DFT results

Compound, Space group, System, Theory, Remark, Result
monoclinic Pd5Pt2Cu5, C2/m, -, DFT (r2SCAN), -, imaginary part of the dielectric constant due to interband transitions at 0.5 eV 80; imaginary part of the dielectric constant due to interband transitions at 0.75 eV 56; imaginary part of the dielectric constant due to interband transitions at 1 eV 45; imaginary part of the dielectric constant due to interband transitions at 1.25 eV 39; imaginary part of the dielectric constant due to interband transitions at 1.5 eV 29; imaginary part of the dielectric constant due to interband transitions at 2 eV 19
Mg3Cu3Ga8, Immm, -, DFT (r2SCAN), -, compression modulus 78 GPa
cubic ScPtSb(110)/tetragonal Cu2ZnGeS4(110), -, -, r2SCAN+rVV10 with HSE06 band edges, -, valence band offset ΔEv (positive if lower in the substrate) 1.56 eV; conduction band offset ΔEc (positive if lower in the substrate) 0.68 eV
orthorhombic FeNiPt, Amm2, -, r2SCAN + spin-orbit coupling, -, κ (magnetic hardness) 0.58; theoretical maximum energy product 340 kJ/m³; μ₀M_spin 1.31 T
C10H6Cl2N2S2, P-1, at 4 GPa, HSE06+D3, -, longest N bond length in the first coordination shell 1.371 Å; relative volume variation -18.45 %
NbSi3C4, R3m, -, vdW-DF3-opt2, doubtful: it includes the strain energy of another functional's geometry, formation enthalpy -0.07 eV/atom
hexagonal K5AuP2, P6_3/mmc, phosphorus monovacancy (VP), r2SCAN+rVV10 with HSE06 band edges, -, (1+/0) level relative to the valence band maximum 1.11 eV; (1+/0) level's depth below the conduction band minimum 0.12 eV
triclinic FeSnF4, P-1, -, r2SCAN+U, -, compression modulus 40 GPa
Sr4SbAsN, Cmcm, -, r2SCAN+rVV10, -, strontium 4d density of states at the Fermi energy per eV per strontium atom 0.14; antimony 5s density of states at the Fermi energy per eV per antimony atom 0.004; antimony 5p density of states at the Fermi energy per eV per antimony atom 0.82; arsenic 4s density of states at the Fermi energy per eV per arsenic atom 0.003; arsenic 4p density of states at the Fermi energy per eV per arsenic atom 0.90; nitrogen 2p density of states at the Fermi energy per eV per nitrogen atom 1.01
monoclinic LaHS2, P2_1/m, "uniaxially strained by -3% along [100], zero transverse strain", HISS, -, calculated minimum direct energy gap 3.668 eV; total energy per atom referenced to zero strain 5.995 meV/atom; uniaxial stress (tension positive) -2.942 GPa
tetragonal Ba2Zn7Cd, P-4m2, -, SCAN, -, average DOS within approximately ±0.2 eV of the Fermi level 0.656 states/eV per atom
orthorhombic BaMg2Se3, Immm, "(001) face, outermost layer Mg, subsurface Se, from the bulk band edges", r2SCAN+rVV10, -, surface ionization potential (IP) 5.08 eV